DFT results

compound; space group; case; method; remark; result
Ba4Ti11O26; P1; neutral V_{O} center, Wyckoff position 1a at (0.22, 0.81, 0.15), O-rich limit; r²SCAN; -; "energy of formation with atoms fixed at their unrelaxed positions 5.38 eV; variation of the total magnetic moment 2 μ_B"
SbTeSe; C2/m; electrons in the conduction band; r²SCAN + spin-orbit coupling; The undoped crystal's own electrons and holes change the coefficient by 10 μV/K or more up to 10¹⁹ per cm³ at 300 K, up to 10²⁰ at 600 K and up to 10²⁰ at 900 K, and the second set's often at heavier doping and lower temperature too. Those values, of which some even have their sign reversed, hang on the overlap, and on giving electrons and holes the same relaxation time. r2SCAN can close a real gap. HSE06 gives these bands a gap of 0.21 eV; (PF/τ)_max (600 K, abs(S) ≥ 100 μV/K) 33 ×10¹⁰ W/(m K² s)
CuMnSbS4; Imma; T/K = 300; r²SCAN; -; "frequency ω at which the normalized cumulative κL reaches 50% 40 cm^-1; frequency ω at which the normalized cumulative κL reaches 90% 91 cm^-1"
krauskopfite (BaSi2O4(OH)2·2H2O); -; (010) slab, H (out of O2H) termination above H, OH, O, H, SiOH, 2 O (out of O2H) and BaO, from the bulk band edges; r²SCAN; -; surface electron affinity χ 0.98 eV
HgZnS2; P-4m2; -; r²SCAN; -; "rms displacement of Hg along c at 298 K 0.140 Å; rms thermal displacement of Hg atoms normal to the c axis at 298 K 0.164 Å; rms displacement of Zn along c at 298 K 0.117 Å; rms thermal displacement of Zn atoms normal to the c axis at 298 K 0.118 Å; rms displacement of S along c at 298 K 0.106 Å; rms thermal displacement of S atoms normal to the c axis at 298 K 0.110 Å"
Pd5Pt5Cu2; C2/m; -; phonons alone in r²SCAN, at 300 K; -; electronic mean free path ℓ at T = 300 K calculated with r²SCAN 7.5 nm
CaAg/Ge (001); -; -; r²SCAN with HSE06 band edges; this method failed its lab check; "Schottky barrier height for electrons 0.28 eV; Schottky barrier height for holes 0.37 eV"
BaSrZnAs2; Cmc2_1; electrons in the conduction band; HSE06 + spin-orbit coupling; -; "S at carrier concentration 1e+18 cm⁻³ and T = 900 K -548 μV K⁻¹; S at carrier concentration 1e+19 cm⁻³ and T = 900 K -354 μV K⁻¹; S at carrier concentration 1e+20 cm⁻³ and T = 900 K -171 μV K⁻¹"
GdBe13 (110) surface; Fm-3c; half a layer of GdBe termination above Be; r²SCAN; -; local magnetic moment of the topmost Gd atoms 7.16 μ_B
Fe11O12; P-1; -; r²SCAN+U; without LO-TO splitting; maximum zone-center phonon frequency (no LO-TO splitting) 542 cm^-1
ekanite (Ca2ThSi8O20); -; Al_{Si} center; r²SCAN with HSE06 band edges; -; full width at half maximum of the emission band at 300 K for electron capture at charge 0 0.78 eV
CsTbS2; P6_3/mmc; -; rMS-RPBEl; -; magnetic moment per atom 1.50 μB/atom